crystal, symmetry, case, method, remark, result
GaBa2AsP, "Pmmn, #59", -, r²SCAN+rVV10, -, DOS at EF 0.36 per eV per atom
Ti2CrO5, "P-1, #2", -, r²SCAN+U, -, electron density-of-states effective mass 4.9 m_0; electron effective density of states (Nc) at room temperature 2.7e+20 cm⁻³; energy difference from the first conduction band to the next with the same spin 0.02 eV; mh* 6.4 m_0; mdh* 8.6 m_0; Nv at room temperature 6.4e+20 cm⁻³
IrP3(100) on a MgAl2O4(100) substrate, -, -, r²SCAN+rVV10 with HSE06 band edges, -, VBO (IrP3 relative to MgAl2O4) 4.86 eV; CBO (IrP3 relative to MgAl2O4) -1.72 eV
Sn3SrBa4O12, "Im-3m, #229", -, r2SCAN, -, Ba 5p electron count per atom (filled states) 5.9; DOS-weighted average of E − EF over occupied Ba 5p states -10.69 eV; Sn 5s electron count per atom (filled states) 0.6; DOS-weighted average of E − EF over occupied Sn 5s states -5.82 eV; Sn 5p electron count per atom (filled states) 0.9; DOS-weighted average of E − EF over occupied Sn 5p states -3.22 eV
HgCuCsF6, "Imma, #74", -, r2SCAN, -, magnitude of e²qQ/h at the Cu site 30.8 MHz; position of the highest-frequency peak in the copper NQR spectrum 15.4 MHz
MoSnO5, "P2_1, #4", -, r²SCAN+rVV10, -, atomic volume 11.9 Å³/atom
WLi4O5, "P-1, #2", "terbium incorporated on the lithium sublattice (TbLi), Wyck. 2i, x/a = 0.07, y/b = 0.19, z/c = 0.7", r²SCAN with HSE06 band edges, further charges may be stable; 4f levels left out, double donor level (2+/+) above Ev 3.53 eV; double donor level (2+/+) below Ec 1.53 eV
SnAgY2, "P2_1/m, #11", -, r2SCAN, -, net magnetization 0.22 μ_B/atom